compound & symmetry & functional & hyperbolic window width [eV] & ⟨ε2^inter⟩ (800–2500 nm) \\
\hline
Ni₃BaGe₂ & P6₃/mmc & r2SCAN & 0.00 & 20 \\
Ti2IrPd & P4/mmm & r2SCAN & 0.00 & 36 \\
Ca3CuAl3 & C2/m & r2SCAN & 0.00 & 29 \\
RhPt5In2 & Pbam & r2SCAN & 0.00 & 31 \\
AlAuCa & Pnma & r2SCAN & 0.00 & 41 \\
AlPt₄Mg₂Si₃ & P4̄m2 & r2SCAN & 0.00 & 39 \\
InPtLa₃ & C2/m & r2SCAN & 0.00 & 38 \\
SrPd5Ag7 & Imm2 & r2SCAN & 0.00 & 37 \\
FeMn₂ & Cmcm & r2SCAN & 0.00 & 41 \\
Al₂Ga₅Zn₂ & Ima2 & r2SCAN & 0.00 & 100 \\
Al₃ZnPd₂Zr₃ & P6̄2m & r2SCAN & 0.00 & 39 \\
Ag₄MgY₅ & P4/mmm & r2SCAN & 0.00 & 31 \\